Calculated properties

Q: What does r2SCAN with HSE06 band edges give for Si on N's site in CaCuN (P42/mmc) (in the growth that favours it most) (remark: further charges may be stable)?
A: The formation energy with Fermi level at valence band top (charge 0) is 6.04 eV and the formation energy with Fermi level at valence band top (charge -1) is 7.12 eV.

Q: What does r2SCAN+rVV10 with HSE06 band edges give for a substitutional F impurity at the Te site (F_Te) in BiTlTe2 (R-3m, No. 166) (Δμ at the growth limit of lowest defect ΔH_f) (remark: further charges may be stable)?
A: The formation energy with Fermi level at valence band top (charge +1) is 0.51 eV, the formation energy with Fermi level at valence band top (charge -1) is 1.69 eV, the formation energy with Fermi level at valence band top (charge -2) is 2.67 eV and the formation energy with Fermi level at valence band top (charge -3) is 2.81 eV.

Q: What does r2SCAN with HSE06 band edges give for the H interstitial (H_i) in Al2BiS4 (P4/nnc, No. 126) (Δμ at the growth limit of lowest defect ΔH_f)?
A: The formation energy with Fermi level at valence band top (charge +1) is -0.11 eV, the formation energy with Fermi level at valence band top (charge 0) is 2.24 eV and the formation energy with Fermi level at valence band top (charge -1) is 4.33 eV.

Task: estimate the r2SCAN with HSE06 band edges result for As vacancy in ZnGa2SiAs4 (I-42m) (in the growth that favours it most).
Answer: formation energy with Fermi level at valence band top (charge -3) 5.94 eV

Q: What does r2SCAN with HSE06 band edges give for a substitutional N impurity at the O site (N_O) in LiNbO3-type TiZnO3 (R3c, No. 161) (Δμ at the growth limit of lowest defect ΔH_f)?
A: The formation energy with Fermi level at valence band top (charge +3) is -1.70 eV, the formation energy with Fermi level at valence band top (charge 0) is 2.66 eV and the formation energy with Fermi level at valence band top (charge -1) is 4.33 eV.

Q: What does r2SCAN+rVV10 with HSE06 band edges give for interstitial In in BiInTe2 (R3m) (in the growth that favours it most) (remark: further charges may be stable; The perfect crystal gains by a distortion that a defect or a carrier set off in another calculation, so it is probably unstable at 0 K, and these numbers are for the undistorted form)?
A: The formation energy with Fermi level at valence band top (charge +1) is 0.54 eV and the formation energy with Fermi level at valence band top (charge -1) is 0.71 eV.

Task: estimate the r2SCAN with HSE06 band edges result for P on Si's site in Al4SiO8 (C2/m) (in the growth that favours it most).
Answer: formation energy with Fermi level at valence band top (charge +1) -1.71 eV, formation energy with Fermi level at valence band top (charge 0) 3.16 eV and formation energy with Fermi level at valence band top (charge -1) 8.12 eV

Task: estimate the r2SCAN+rVV10 with HSE06 band edges result for a substitutional W impurity at the vanadium site (W_V) in VO5P (P4/n, No. 85) (Δμ at the growth limit of lowest defect ΔH_f) (remark: further charges may be stable).
Answer: formation energy with Fermi level at valence band top (charge +1) -1.87 eV

Q: What does r2SCAN+rVV10 with HSE06 band edges give for interstitial H in CsAgHfTe3 (P21/m) (in the growth that favours it most) (remark: further charges may be stable)?
A: The formation energy with Fermi level at valence band top (charge +1) is 1.51 eV and the formation energy with Fermi level at valence band top (charge -1) is 1.88 eV.

Task: estimate the r2SCAN with HSE06 band edges result for a substitutional In impurity at the Zn site (In_Zn) in PtZnF6 (R-3, No. 148) (Δμ at the growth limit of lowest defect ΔH_f) (remark: further charges may be stable).
Answer: formation energy with Fermi level at valence band top (charge +1) -1.85 eV and formation energy with Fermi level at valence band top (charge 0) 0.66 eV

Task: estimate the r2SCAN with HSE06 band edges result for a Li monovacancy (V_Li) in Ta2Li8O9 (P-1, No. 2) (most favourable growth environment for this defect, position 2i, (x, y, z) = (0.45, 0.12, 0.26)).
Answer: formation energy with Fermi level at valence band top (charge +2) 0.75 eV, formation energy with Fermi level at valence band top (charge 0) 1.68 eV and formation energy with Fermi level at valence band top (charge -1) 3.31 eV

Task: estimate the r2SCAN+rVV10 with HSE06 band edges result for Ag on Cd's site in AgCd2InS4 (I-42m) (in the growth that favours it most).
Answer: formation energy with Fermi level at valence band top (charge -1) 1.39 eV

Task: estimate the r2SCAN with HSE06 band edges result for F vacancy in ZnTaO3F (P-1) (in the growth that favours it most) (remark: further charges may be stable).
Answer: formation energy with Fermi level at valence band top (charge +1) -3.10 eV, formation energy with Fermi level at valence band top (charge 0) 1.91 eV and formation energy with Fermi level at valence band top (charge -1) 6.09 eV

Q: What does r2SCAN with HSE06 band edges give for a substitutional Ga impurity at the Ge site (Ga_Ge) in GeSe2O6 (P21/c, No. 14) (Δμ at the growth limit of lowest defect ΔH_f)?
A: The formation energy with Fermi level at valence band top (charge +2) is 0.89 eV, the formation energy with Fermi level at valence band top (charge 0) is 1.40 eV and the formation energy with Fermi level at valence band top (charge -1) is 2.77 eV.

Q: What does r2SCAN with HSE06 band edges give for a substitutional Sn impurity at the Bi site (Sn_Bi) in In4Bi2S9 (P-3c1, No. 165) (Δμ at the growth limit of lowest defect ΔH_f)?
A: The formation energy with Fermi level at valence band top (charge +1) is -0.80 eV and the formation energy with Fermi level at valence band top (charge -1) is 1.66 eV.

Task: estimate the r2SCAN with HSE06 band edges result for antisite Sn on the Be sublattice (Sn_Be) in Sn2Be2As3P (C2, No. 5) (Δμ at the growth limit of lowest defect ΔH_f) (remark: further charges may be stable).
Answer: formation energy with Fermi level at valence band top (charge +2) -0.08 eV and formation energy with Fermi level at valence band top (charge 0) 2.29 eV

Task: estimate the r2SCAN with HSE06 band edges result for a substitutional Al impurity at the Sn site (Al_Sn) in SnBeAg2S4 (I-4, No. 82) (Δμ at the growth limit of lowest defect ΔH_f).
Answer: formation energy with Fermi level at valence band top (charge 0) 1.23 eV and formation energy with Fermi level at valence band top (charge -1) 1.35 eV

Q: What does r2SCAN+rVV10 with HSE06 band edges give for the H interstitial (H_i) in Mg3Se2S (Cc, No. 9) (Δμ at the growth limit of lowest defect ΔH_f)?
A: The formation energy with Fermi level at valence band top (charge +1) is 0.18 eV and the formation energy with Fermi level at valence band top (charge -1) is 4.17 eV.

Task: estimate the r2SCAN+rVV10 with HSE06 band edges result for interstitial H in CaLaAgTe3 (P21/m) (in the growth that favours it most) (remark: further charges may be stable).
Answer: formation energy with Fermi level at valence band top (charge +1) 1.13 eV, formation energy with Fermi level at valence band top (charge 0) 1.99 eV and formation energy with Fermi level at valence band top (charge -1) 2.70 eV

Task: estimate the r2SCAN with HSE06 band edges result for an O monovacancy (V_O) in rutile SnO2 (Δμ at the growth limit of lowest defect ΔH_f).
Answer: formation energy with Fermi level at valence band top (charge +2) -2.84 eV

Task: estimate the r2SCAN with HSE06 band edges result for Na vacancy in Na2MgSi5O12 (P2/c) (site 2e at 0 0.05 0.25, in the growth that favours it most) (remark: further charges may be stable).
Answer: formation energy with Fermi level at valence band top (charge 0) 1.82 eV and formation energy with Fermi level at valence band top (charge -1) 3.62 eV

Task: estimate the r2SCAN with HSE06 band edges result for the H interstitial (H_i) in LaSiP3 (P21/c, No. 14) (Δμ at the growth limit of lowest defect ΔH_f).
Answer: formation energy with Fermi level at valence band top (charge +1) 0.48 eV and formation energy with Fermi level at valence band top (charge -1) 2.44 eV

Q: What does r2SCAN with HSE06 band edges give for Sc on Mg's site in Mg3N2 (Ia-3) (in the growth that favours it most) (remark: further charges may be stable)?
A: The formation energy with Fermi level at valence band top (charge +1) is -1.49 eV and the formation energy with Fermi level at valence band top (charge 0) is 1.23 eV.

Q: What does r2SCAN+rVV10 with HSE06 band edges give for a substitutional N impurity at the O site (N_O) in C3H3InO6 (P63, No. 173) (6c site at fractional coordinates (0.02, 0.58, 0.76), chemical potentials from the compound's predicted decomposition products)?
A: The formation energy with Fermi level at valence band top (charge +1) is -1.02 eV, the formation energy with Fermi level at valence band top (charge 0) is 2.76 eV and the formation energy with Fermi level at valence band top (charge -1) is 6.12 eV.

Task: estimate the r2SCAN with HSE06 band edges result for a substitutional N impurity at the Se site (N_Se) in Ga3AgAs2Se2 (P-4m2, No. 115) (Δμ at the growth limit of lowest defect ΔH_f).
Answer: formation energy with Fermi level at valence band top (charge 0) 2.96 eV and formation energy with Fermi level at valence band top (charge -1) 3.13 eV

Q: What does r2SCAN with HSE06 band edges give for a substitutional Dy impurity at the Zr site (Dy_Zr) in Zr2N2Se (P63/mmc, No. 194) (Δμ at the growth limit of lowest defect ΔH_f)?
A: The formation energy with Fermi level at valence band top (charge 0) is 1.22 eV and the formation energy with Fermi level at valence band top (charge -1) is 1.24 eV.

Q: What does r2SCAN+rVV10 with HSE06 band edges give for a substitutional N impurity at the Se site (N_Se) in CdMg2SeS2 (Cmc21, No. 36) (Δμ at the growth limit of lowest defect ΔH_f)?
A: The formation energy with Fermi level at valence band top (charge +3) is 4.15 eV, the formation energy with Fermi level at valence band top (charge +2) is 3.47 eV, the formation energy with Fermi level at valence band top (charge +1) is 3.93 eV, the formation energy with Fermi level at valence band top (charge 0) is 3.35 eV and the formation energy with Fermi level at valence band top (charge -1) is 4.34 eV.

Task: estimate the r2SCAN with HSE06 band edges result for a substitutional Ce impurity at the Li site (Ce_Li) in ferroelectric NbLiO3 (Δμ at the growth limit of lowest defect ΔH_f) (remark: further charges may be stable).
Answer: formation energy with Fermi level at valence band top (charge +4) -9.11 eV, formation energy with Fermi level at valence band top (charge +3) -9.34 eV and formation energy with Fermi level at valence band top (charge +2) -6.16 eV

Q: What does r2SCAN with HSE06 band edges give for a substitutional As impurity at the Si site (As_Si) in β-MoSi2 (Δμ at the growth limit of lowest defect ΔH_f) (remark: further charges may be stable)?
A: The formation energy with Fermi level at valence band top (charge +1) is 1.12 eV and the formation energy with Fermi level at valence band top (charge 0) is 1.65 eV.

Task: estimate the r2SCAN with HSE06 band edges result for Li on Zn's site in Mg2HgZnS4 (I-42m) (in the growth that favours it most).
Answer: formation energy with Fermi level at valence band top (charge +1) 0.27 eV and formation energy with Fermi level at valence band top (charge -1) 1.79 eV

Task: estimate the r2SCAN with HSE06 band edges result for a Mg monovacancy (V_Mg) in ZnCdMg2O4 (I-42m, No. 121) (Δμ at the growth limit of lowest defect ΔH_f).
Answer: formation energy with Fermi level at valence band top (charge +4) 4.15 eV, formation energy with Fermi level at valence band top (charge +2) 3.47 eV, formation energy with Fermi level at valence band top (charge 0) 5.00 eV, formation energy with Fermi level at valence band top (charge -1) 5.39 eV and formation energy with Fermi level at valence band top (charge -2) 7.43 eV

Q: What does r2SCAN with HSE06 band edges give for a substitutional Eu impurity at the Mg site (Eu_Mg) in triclinic V2Mg2O7 (most favourable growth environment for this defect, position 2i, (x, y, z) = (0.07, 0.29, 0.58))?
A: The formation energy with Fermi level at valence band top (charge +2) is -2.51 eV, the formation energy with Fermi level at valence band top (charge +1) is -2.04 eV and the formation energy with Fermi level at valence band top (charge 0) is 0.74 eV.